ordered Hf₀.₇₅Ti₀.₂₅O₂ (space group I-42m)
functional: r²SCAN
highest polar LO phonon frequency: 792 cm-1

Ca₂BiO₂(AsO₄) (space group Cmc2₁), (010) facet, outermost layer 2 O, subsurface OAs, from the bulk band edges
functional: HSE
valence band maximum below the vacuum level: 7.5 eV

amorphous Si₀.₅₆H₀.₄₄ (density 1.968 g/cm³)
functional: r2SCAN+rVV10
remark: a learned potential made the glass
elastic modulus: 65.313 GPa
mean coordination number ⟨r⟩: 3.992
average distance between bonded atoms: 2.326 angstrom
E_form: 0.185 eV per atom
scalar pressure: 3.776 GPa

manganese disulfide (space group P-3m1)
functional: r2SCAN+rVV10
bulk modulus: 37 GPa
observed: MnS2 (hauerite, Pa-3): bulk modulus 76 GPa (powder, isothermal, static compression)

Zr4FeCo3 (space group I4/mmm)
functional: r²SCAN
electric field gradient V_zz at Zr: -0.25 ×10²¹ V/m²
zirconium electric field gradient (EFG) asymmetry parameter: 0.90
magnitude of the Zr quadrupole coupling constant: 1.07 MHz
highest NQR transition frequency for Zr: 0.288 MHz
electric field gradient V_zz at Fe: 0.01 ×10²¹ V/m²

Rb₃Cu₂Cl₇ (space group Ccce), (010) facet, outermost layer Cl, subsurface Rb, from the bulk band edges
functional: r2SCAN+rVV10
E_vac − E_CBM: 4.4 eV

CrPSe₃ (space group P2₁/m)
functional: r2SCAN+rVV10
D_calc: 4.75 g/cm³

TiTa₄N₆ (space group P6₃22)
functional: GGA-PBEsol
net magnetization: 0.0 μB per atom

wurtzite zinc selenide (space group P6₃mc)
functional: HSE
length of lattice vector a: 4.026 angstrom
c: 6.605 angstrom
observed: a = 3.98, c = 6.53 Å (wurtzite)

BaCaCuF₆ (space group Imma)
functional: r²SCAN
bulk modulus: 73 GPa

ordered Mg₀.₅Cd₀.₅Te (space group P-4m2)
functional: derived from AMSET without the carriers' screening of phonons (r2SCAN's bands fitted to HSE06's, with spin-orbit coupling), and from the phonons' Boltzmann equation (r2SCAN+rVV10)
maximum p-type thermoelectric figure of merit at 600 K (κ_L scaled from 300 K): 0.225

LuFe₄P₂ (space group P4₂/mnm), (110) facet
functional: r²SCAN
surface energy per unit area: 1.8 J m⁻²